First-principles data

compound	space group	case	functional	largest lasting moment of a d shell in the paramagnet [μB]	largest instantaneous moment of a d shell [μB]	mass enhancement of the quasiparticles
CoCuAl	P21/m	(100) surface, 3.8 Å film	PBEsol+DMFT	1.096	1.631	4.378
Co2AgAl2	Cm	-	PBEsol+DMFT	0.573	1.502	1.782